{"compound": "Be(0001) on La2O3(0001) (A-type sesquioxide structure)", "method": "r2SCAN+rVV10 with HSE06 band edges", "electron barrier [eV]": 2.37}
{"compound": "Ga2AsSb(001)/Mo2B interface", "method": "r2SCAN with HSE06 band edges", "remark": "this method failed its lab check", "electron barrier [eV]": 0.29, "hole barrier [eV]": 0.12}
{"compound": "Pm-3m TmIn3(100) on Fm-3m SrTe(100)", "method": "r2SCAN+rVV10 with HSE06 band edges", "remark": "this method failed a lab check: a barrier's change between two metals on one substrate; 4f levels left out", "electron barrier [eV]": 0.271, "hole barrier [eV]": 1.93}
{"compound": "NiAl on diamond(001)", "method": "r2SCAN with HSE06 band edges", "remark": "this method failed its lab check", "electron barrier [eV]": 4.46, "hole barrier [eV]": 0.84}
{"compound": "R-3m MoB2(10-14) on P-421m BaTe3(100)", "method": "r2SCAN+rVV10 with HSE06 band edges", "remark": "this method failed a lab check: a barrier's change between two metals on one substrate", "electron barrier [eV]": 0.970, "hole barrier [eV]": 0.413}
{"compound": "O-terminated diamond(110)/Ta interface", "method": "r2SCAN with HSE06 band edges", "remark": "this method failed its lab check", "electron barrier [eV]": 2.88, "hole barrier [eV]": 2.42}
{"compound": "AlGaN2(10-10)/Pt2Ga3 interface", "method": "r2SCAN with HSE06 band edges", "remark": "this method failed its lab check", "electron barrier [eV]": 2.08, "hole barrier [eV]": 2.10}
{"compound": "ZnO(10-10)/Zr2Rh interface", "method": "r2SCAN with HSE06 band edges", "remark": "this method failed its lab check", "electron barrier [eV]": -0.22, "hole barrier [eV]": 2.72}
{"compound": "c-BN(001)/LaPb3 interface", "method": "r2SCAN with HSE06 band edges", "remark": "this method failed its lab check", "electron barrier [eV]": 4.28, "hole barrier [eV]": 1.50}
{"compound": "ZrPtGe(001) (Pnma) on a NaCl(100) (Fm-3m) substrate, coincidence cell 2", "method": "r2SCAN+rVV10 with HSE06 band edges", "remark": "this method failed a lab check: a barrier's change between two metals on one substrate", "electron barrier [eV]": 1.69, "hole barrier [eV]": 5.00}
{"compound": "BeTe(001)/Ti2Cu3 interface", "method": "r2SCAN with HSE06 band edges", "remark": "this method failed its lab check", "electron barrier [eV]": 1.39, "hole barrier [eV]": 1.02}
{"compound": "a-NbYO4 in contact with 4H-SiC", "method": "r2SCAN with hybrid band edges", "remark": "a learned potential made the glass; this method failed a lab check: barrier for electrons", "electron barrier [eV]": -0.265}
{"compound": "Y3Ge5(0001)/Ge(111) interface with Sb substituted for Ge", "system": "1.2 x 10^14 cm^-2", "method": "r2SCAN meta-GGA", "remark": "the Fermi level reaches a band edge; an idealized interface; this method failed its lab check", "electron barrier [eV]": -0.08, "hole barrier [eV]": 0.44}
{"compound": "Re on diamond(111)", "method": "r2SCAN with HSE06 band edges", "remark": "this method failed its lab check", "electron barrier [eV]": 4.52, "hole barrier [eV]": 0.77}
{"compound": "BeTe(001)/VN interface", "method": "r2SCAN with HSE06 band edges", "remark": "this method failed a lab check: a barrier's change between two contacts on one III–V crystal; this method failed a lab check: a barrier's change between two nitrides or other such compounds on Si or Ge", "electron barrier [eV]": 2.02, "hole barrier [eV]": 0.392}
{"compound": "VRh3(100) (Pm-3m) on a ZrO2(001) (P42/nmc) substrate", "method": "r2SCAN+rVV10 with HSE06 band edges", "remark": "this method failed a lab check: a barrier's change between two metals on one substrate", "electron barrier [eV]": 1.70, "hole barrier [eV]": 3.99}
{"compound": "YGe3(001) (Cmcm) on a BAs(111)B (F-43m) substrate", "method": "r2SCAN+rVV10 with HSE06 band edges", "remark": "this method failed a lab check: a barrier's change between two metals on one substrate", "electron barrier [eV]": 1.57, "hole barrier [eV]": 0.18}
{"compound": "YSi2(11-20) (P6/mmm) on an YSF(0001) (P63/mmc) substrate", "method": "r2SCAN+rVV10 with HSE06 band edges", "remark": "this method failed a lab check: a barrier's change between two metals on one substrate", "electron barrier [eV]": 0.55, "hole barrier [eV]": 2.98}
{"compound": "Fm-3m Cu(100) on R-3c InBO3(10-14)", "method": "r2SCAN+rVV10 with HSE06 band edges", "remark": "this method failed a lab check: a barrier's change between two metals on one substrate", "electron barrier [eV]": 1.40, "hole barrier [eV]": 3.36}
{"compound": "Sn(100) (I41/amd) on a K2Te(111) (Fm-3m) substrate", "method": "r2SCAN+rVV10 with HSE06 band edges", "remark": "this method failed a lab check: a barrier's change between two metals on one substrate", "electron barrier [eV]": 1.16, "hole barrier [eV]": 1.63}
{"compound": "c-BN(001)/ZrRu2 interface", "method": "r2SCAN with HSE06 band edges", "remark": "this method failed its lab check", "electron barrier [eV]": 2.66, "hole barrier [eV]": 3.12}
{"compound": "Cu(111) on CaO(110) (rock salt structure)", "method": "r2SCAN+rVV10 with HSE06 band edges", "electron barrier [eV]": 2.20}
{"compound": "LaCuO3(01-12) (R-3c) on a WO3(001) (P4/nmm) substrate", "method": "r2SCAN+rVV10 with HSE06 band edges", "remark": "this method failed a lab check: a barrier's change between two metals on one substrate", "electron barrier [eV]": -0.38, "hole barrier [eV]": 2.04}
{"compound": "4H-SiC(000-1)/WN interface", "method": "r2SCAN with HSE06 band edges", "remark": "this method failed its lab check", "electron barrier [eV]": 1.22, "hole barrier [eV]": 1.92, "observed": "WN on SiC (4H): Schottky barrier for electrons = 0.91 eV (n-type, before anneal)"}
{"compound": "TiB(101) (Pnma) on a Rb2S3(110) (Cmc21) substrate", "method": "r2SCAN+rVV10 with HSE06 band edges", "remark": "this method failed a lab check: a barrier's change between two metals on one substrate", "electron barrier [eV]": 2.00, "hole barrier [eV]": 0.40}
{"compound": "ZrPd3 on Ge(111)", "method": "r2SCAN with HSE06 band edges", "remark": "this method failed its lab check", "electron barrier [eV]": 0.69, "hole barrier [eV]": -0.04}
{"compound": "Fm-3m TiC(100) on Fm-3m CaF2(110)", "method": "r2SCAN+rVV10 with HSE06 band edges", "remark": "this method failed a lab check: a barrier's change between two metals on one substrate", "electron barrier [eV]": 3.63, "hole barrier [eV]": 5.87}
{"compound": "CdS(000-1)/ScGe interface", "method": "r2SCAN with HSE06 band edges", "remark": "this method failed its lab check", "electron barrier [eV]": 0.47, "hole barrier [eV]": 1.69}
{"compound": "P6/mmm ThIr5(0001) on F-43m AlSb(111)B", "method": "r2SCAN+rVV10 with HSE06 band edges", "remark": "this method failed a lab check: a barrier's change between two metals on one substrate", "electron barrier [eV]": 0.996, "hole barrier [eV]": 0.559}
{"compound": "IrGe4(0001) (P3121) on an AgAlSe2(103) (I-42d) substrate", "method": "r2SCAN+rVV10 with HSE06 band edges", "remark": "this method failed a lab check: a barrier's change between two metals on one substrate", "electron barrier [eV]": 0.91, "hole barrier [eV]": 1.40}
{"compound": "Fe(110) (Im-3m) on a Mg2PN3(100) (Cmc21) substrate", "method": "r2SCAN+rVV10 with HSE06 band edges", "remark": "this method failed a lab check: a barrier's change between two metals on one substrate", "electron barrier [eV]": 3.04, "hole barrier [eV]": 2.11}
{"compound": "Pd2B on BAs(110)", "method": "r2SCAN with HSE06 band edges", "remark": "this method failed its lab check", "electron barrier [eV]": 1.42, "hole barrier [eV]": 0.34}